{"compound": "YNiP", "space_group": "P-6m2", "method": "r²SCAN", "ħω_p [eV]": 3.40, "square root of the mean-square Fermi velocity [×10⁵ m/s]": 3.67, "ρλ [×10⁻¹⁶ Ω m²]": 17.3, "smallest principal plasma frequency [eV]": 1.65, "max. plasma freq. [eV]": 3.99, "ρ × λ (best axis) [×10⁻¹⁶ Ω m²]": 13.1}
{"compound": "Mn4Ti3Si4", "space_group": "No. 71", "method": "r²SCAN", "ħω_p [eV]": 1.68, "square root of the mean-square Fermi velocity [×10⁵ m/s]": 1.98, "ρλ [×10⁻¹⁶ Ω m²]": 38.0, "smallest principal plasma frequency [eV]": 1.49, "max. plasma freq. [eV]": 1.83, "ρ × λ (best axis) [×10⁻¹⁶ Ω m²]": 33.1}
{"compound": "Zr3HfBN3", "space_group": "No. 221", "method": "r²SCAN", "ħω_p [eV]": 5.43, "square root of the mean-square Fermi velocity [×10⁵ m/s]": 6.99, "ρλ [×10⁻¹⁶ Ω m²]": 12.4}
{"compound": "GaAuSc", "space_group": "No. 62", "method": "r²SCAN", "ħω_p [eV]": 4.08, "square root of the mean-square Fermi velocity [×10⁵ m/s]": 5.54, "ρλ [×10⁻¹⁶ Ω m²]": 17.2, "smallest principal plasma frequency [eV]": 3.71, "max. plasma freq. [eV]": 4.45, "ρ × λ (best axis) [×10⁻¹⁶ Ω m²]": 14.4}
{"compound": "Pt2CrV", "space_group": "No. 123", "method": "r²SCAN", "ħω_p [eV]": 4.76, "square root of the mean-square Fermi velocity [×10⁵ m/s]": 4.19, "ρλ [×10⁻¹⁶ Ω m²]": 9.97, "smallest principal plasma frequency [eV]": 4.52, "max. plasma freq. [eV]": 5.22, "ρ × λ (best axis) [×10⁻¹⁶ Ω m²]": 8.85}
{"compound": "Pt3Pu", "space_group": "No. 221", "method": "r²SCAN", "ħω_p [eV]": 3.50, "square root of the mean-square Fermi velocity [×10⁵ m/s]": 2.62, "ρλ [×10⁻¹⁶ Ω m²]": 17.1, "transport spin polarization [%]": -36}
{"compound": "NiPd2Cu", "space_group": "P4/mmm", "method": "r²SCAN", "ħω_p [eV]": 6.01, "square root of the mean-square Fermi velocity [×10⁵ m/s]": 4.69, "ρλ [×10⁻¹⁶ Ω m²]": 8.90, "smallest principal plasma frequency [eV]": 5.89, "max. plasma freq. [eV]": 6.06, "ρ × λ (best axis) [×10⁻¹⁶ Ω m²]": 8.26}
{"compound": "Mn3Te8", "space_group": "No. 148", "method": "r2SCAN+rVV10", "ħω_p [eV]": 2.18, "square root of the mean-square Fermi velocity [×10⁵ m/s]": 3.66, "ρλ [×10⁻¹⁶ Ω m²]": 41.5, "smallest principal plasma frequency [eV]": 2.16, "max. plasma freq. [eV]": 2.18, "ρ × λ (best axis) [×10⁻¹⁶ Ω m²]": 41.3}
{"compound": "Co3Zr2Sc", "space_group": "No. 123", "method": "r²SCAN", "ħω_p [eV]": 4.10, "square root of the mean-square Fermi velocity [×10⁵ m/s]": 4.94, "ρλ [×10⁻¹⁶ Ω m²]": 15.2, "smallest principal plasma frequency [eV]": 3.65, "max. plasma freq. [eV]": 4.30, "ρ × λ (best axis) [×10⁻¹⁶ Ω m²]": 14.0}
{"compound": "AlPdLaN", "space_group": "No. 129", "method": "r²SCAN", "ħω_p [eV]": 4.42, "square root of the mean-square Fermi velocity [×10⁵ m/s]": 6.32, "ρλ [×10⁻¹⁶ Ω m²]": 16.7, "smallest principal plasma frequency [eV]": 4.41, "max. plasma freq. [eV]": 4.45, "ρ × λ (best axis) [×10⁻¹⁶ Ω m²]": 16.0}
{"compound": "AlAu2Mg", "space_group": "No. 123", "method": "r²SCAN", "ħω_p [eV]": 7.92, "square root of the mean-square Fermi velocity [×10⁵ m/s]": 12.8, "ρλ [×10⁻¹⁶ Ω m²]": 10.4, "smallest principal plasma frequency [eV]": 7.13, "max. plasma freq. [eV]": 8.29, "ρ × λ (best axis) [×10⁻¹⁶ Ω m²]": 9.81}
{"compound": "Ba2Pd6As3", "space_group": "P-62m", "method": "r²SCAN", "ħω_p [eV]": 2.44, "square root of the mean-square Fermi velocity [×10⁵ m/s]": 4.47, "ρλ [×10⁻¹⁶ Ω m²]": 38.5, "smallest principal plasma frequency [eV]": 2.31, "max. plasma freq. [eV]": 2.68, "ρ × λ (best axis) [×10⁻¹⁶ Ω m²]": 27.6}